Calculated properties

mercury thioindate thiospinel; optB86b-vdW; unit cell volume (Z = 8): 1318 Å³; volume per atom: 23.53 Å³
Hf1 Sn1 Ta1 (No. 129); r2SCAN meta-GGA; cell volume V (6 atoms): 124.3 Å³; volume per atom: 20.72 Å³